DFT-PBEsol gives ZnNiLa₂Si₂ (space group Pmm2) (remark: doubtful: it relaxed to a cell whose proportions differ from the given one's by over 8%) a ΔEf of -0.7 eV atom⁻¹.
r2SCAN+rVV10 predicts that Sc₂K₂Sb₂O (space group I4/mmm) has a ΔEf of -1.6 eV atom⁻¹.